First-principles data

formula & symmetry & theory & remark & result \\
\hline
SrIr3B2 & P6/mmm & DFT (r2SCAN) & - & cell volume V (Z = 1) 82.26 Å³ \\
BeReO$_{3}$ & R$\bar{3}$c & DFT (r2SCAN) & - & cell volume V (hexagonal axes, 30 atoms) 288.3 Å³ \\
Zr6VSb2 & P-62m & PET-OMat-S (machine-learned potential) & - & unit cell volume 198.0 Å³; number of atoms in the cell 9 \\
B3 zinc oxide & - & DFT (PBEsol) & - & conventional cell volume 94.27 Å³; number of atoms in the cell 8 \\
yttrium scandate & Pmm2 & MACE-MPA-0 (machine-learned potential) & - & unit cell volume 72.15 Å³; number of formula units Z 1 \\
ScIn$_{2}$Al & P4/mmm & hybrid DFT (HSE06) & - & unit cell volume (4 atoms) 83.01 Å³ \\
Au2In3 & P63/mmc & mBEEF & - & volume of the unit cell 228.1 Å³; number of formula units Z 2; volume per atom 22.81 Å³ \\
NaLiMnO$_{2}$ & Amm2 & DFT (PBEsol) & - & volume of the conventional unit cell 120.3 Å³; number of atoms in the cell 10 \\
Nb$_{2}$MoB$_{6}$ & P6/mmm & DFT (r2SCAN) & - & unit cell volume 81.72 Å³; number of atoms in the cell 9 \\
NbMo$_{6}$ & R$\bar{3}$ & PET-OMat-S (machine-learned potential) & - & cell volume V (hexagonal axes) 338.3 Å³; number of atoms in the cell 21 \\
NiAs-type magnesium selenide & - & PET-OMAD-S+D3(BJ) (machine-learned potential) & - & volume of the conventional unit cell 77.90 Å³; number of formula units Z 2 \\
SrAl$_{2}$S$_{2}$Se$_{2}$ & Cccm & r²SCAN+D4 & - & conventional cell volume 700.6 Å³; number of atoms in the cell 28 \\
PtPb4 & Ccce & MACE-MPA-0 (machine-learned potential) & - & volume of the unit cell (20 atoms) 572.4 Å³; volume per atom 28.62 Å³ \\
BaSrCuAsO & Pm & SOGGA11 & - & cell volume V (10 atoms) 242.7 Å³ \\
Mg$_{2}$PtPd & P4/mmm & MACE-MPA-0 (machine-learned potential) & doubtful: it relaxed to a cell whose proportions differ from the given one's by over 8% & unit cell volume 63.74 Å³; number of atoms in the cell 4; volume per atom 15.94 Å³ \\
CdHg3STe3 & Amm2 & DFT (r2SCAN) & - & unit cell volume 526.0 Å³; number of formula units Z 2 \\
VCoAs & F$\bar{4}$3m & DFT (r2SCAN) & - & conventional cell volume (12 atoms) 166.9 Å³ \\
Si$_{2}$GeSn & P3m1 & GFN1-xTB (tight binding) & - & unit cell volume 100.3 Å³; number of formula units Z 1 \\
NaYHg$_{2}$S$_{4}$ & C2/m & DFT (r2SCAN) & - & unit cell volume (Z = 2) 396.3 Å³ \\
Ba$_{2}$SrMgSi$_{2}$ & Pmc2$_{1}$ & DFT (r2SCAN) & - & unit cell volume (12 atoms) 383.3 Å³ \\
carbon dioxide & Pbcn & vdW-DF3-opt2 & - & unit cell volume (Z = 4) 169.8 Å³ \\
CuAuAgIn$_{2}$ & P3m1 & HISS & - & unit cell volume 98.28 Å³; number of formula units Z 1 \\
Ca$_{2}$Cu$_{4}$InGa$_{3}$ & P$\bar{4}$m2 & DFT (r2SCAN) & - & conventional cell volume (10 atoms) 182.9 Å³ \\
RuPt & P4/nmm & MS1 & - & cell volume 56.32 Å³; number of formula units Z 2 \\
Li$_{2}$HfBr$_{6}$ & P$\bar{3}$1m & r²SCAN+rVV10 & - & volume of the unit cell (9 atoms) 238.0 Å³ \\
InAlPSb & Pmm2 & DFT (r2SCAN) & - & volume of the conventional unit cell 217.1 Å³; number of formula units Z 2 \\
Tl$_{2}$NiCo$_{3}$F$_{12}$ & C2/m & r²SCAN+U & - & conventional cell volume (Z = 2) 543.6 Å³ \\
NaPrO2 & I41/amd & DFT (r2SCAN) & - & unit cell volume (16 atoms) 254.9 Å³ \\
AlAsGeSe & P3m1 & r²SCAN+D3(BJ) & - & volume of the conventional unit cell 98.19 Å³; number of formula units Z 1 \\
BaCa$_{5}$As$_{4}$ & C2/m & r²SCAN+rVV10 & - & volume of the conventional unit cell 613.4 Å³; number of formula units Z 2 \\
LaAuAs2 & P21/m & DFT (r2SCAN) & - & unit cell volume 193.5 Å³; number of atoms in the cell 8 \\
Cd$_{4}$SSe$_{3}$ & Pmmm & DFT (PBEsol) & - & volume of the unit cell 173.0 Å³; number of formula units Z 1 \\